| Formula | Symmetry | Method | Result | lab value |
|---|---|---|---|---|
| RaAg6F12 | #166 | r2SCAN shifted to the HSE06 gap | RI at 589 nm (polarization ⊥ c) 0.55; refractive index along the c axis at 589 nm 1.69 | - |
| VOF2 | #9 | r2SCAN+U shifted to the HSE06 gap | refractive index at 589 nm in a direction 36° from the a axis 1.68; RI at 589 nm (along b) 1.98; refractive index at 589 nm at 37° to the c axis 2.07 | - |
| SnS2 | #166 | r2SCAN+rVV10 shifted to the HSE06 gap | RI at 589 nm (polarization ⊥ c) 2.80; refractive index along the c axis at 589 nm 2.62 | SnS2 (P-3m1): refractive index 2.85 (in the basal plane), refractive index 2.16 (along c) |
| AgNiF4 | #14 | r2SCAN+U shifted to the HSE06 gap | refractive index at 589 nm at 5° to the c axis 1.93; RI at 589 nm (along b) 2.18; n(589 nm) nearly ⊥ bc 2.21 | - |
| YMnO4 | #141 | r2SCAN+U shifted to the HSE06 gap | RI at 589 nm (polarization ⊥ c) 2.09; refractive index along the c axis at 589 nm 2.32 | - |
| K2ReO4 | C2/m | r2SCAN shifted to the HSE06 gap | refractive index at 589 nm nearly normal to the ab plane 1.79; refractive index at 589 nm in a direction 9° from the a axis 1.87; RI at 589 nm (vibration direction 13° from b) 1.95 | - |
| C20H32CdN4O6S2 | #2 | r2SCAN+rVV10 shifted to the HSE06 gap | refractive index at 589 nm in a direction 33° from the a axis 1.60; RI at 589 nm (vibration direction 49° from b) 1.77; refractive index at 589 nm at 30° to the c axis 1.91 | - |
| KAuZrTe3 | #11 | r2SCAN+rVV10 shifted to the HSE06 gap | refractive index at 589 nm in a direction 10° from the a axis 3.28; RI at 589 nm (along b) 3.42; refractive index at 589 nm nearly normal to the ab plane 4.12 | - |
| LaScO2Te | Cmcm | r2SCAN shifted to the HSE06 gap | index of refraction along a at a wavelength of 589 nm 3.00; RI at 589 nm (along b) 2.61; refractive index along the c axis at 589 nm 2.99 | - |
| CsRb2TaPo4 | #121 | r2SCAN+rVV10 shifted to the HSE06 gap | RI at 589 nm (polarization ⊥ c) 2.95; refractive index along the c axis at 589 nm 2.91 | - |
| Mg(NO3)2·6H2O | #14 | r2SCAN+rVV10 shifted to the HSE06 gap | refractive index at 589 nm at 18° to the c axis 1.38; refractive index at 589 nm in a direction 13° from the a axis 1.58; RI at 589 nm (along b) 1.59 | refractive index 1.506 (nitromagnesite, at 589 nm, greatest principal value) |
| Ba5In2P6 | Pbam | r2SCAN+rVV10 shifted to the HSE06 gap | index of refraction along a at a wavelength of 589 nm 3.78; RI at 589 nm (along b) 3.70; refractive index along the c axis at 589 nm 3.02 | - |